Computed values

Q: What does MACE-MPA-0 (machine-learned potential) give for Cr2SrC2 [I4/mmm]?
A: The cell volume (10 atoms) is 144.5 Å³.

Q: What does DFT-r2SCAN give for BeBaSiO4 [Cm]?
A: The cell volume is 191.4 Å³ and the number of atoms in the cell is 14.

Task: estimate the PET-OMAD-S (machine-learned potential) result for TiOs [R-3m].
Answer: cell volume (hexagonal axes, Z = 3) 86.02 Å³

Task: estimate the DFT-PBEsol result for cubic CsO4Cl.
Answer: cell volume (24 atoms) 484.2 Å³

Task: estimate the r2SCAN+rVV10 result for BiZnSb [P4_12_12].
Answer: cell volume 782.4 Å³, number of formula units Z 8 and volume per atom 32.60 Å³

Task: estimate the DFT-r2SCAN result for ZrTaN2 [Pmc2_1].
Answer: cell volume (Z = 2) 110.5 Å³ and volume per atom 13.81 Å³

Task: estimate the SevenNet-0 (machine-learned potential) result for In2CuAg3 [Pm].
Answer: cell volume (Z = 1) 111.1 Å³ and volume per atom 18.52 Å³

Q: What does PET-OMat-S (machine-learned potential) give for Al4Co [R-3m]?
A: The cell volume (hexagonal axes) is 221.2 Å³, the number of atoms in the cell is 15 and the volume per atom is 14.75 Å³.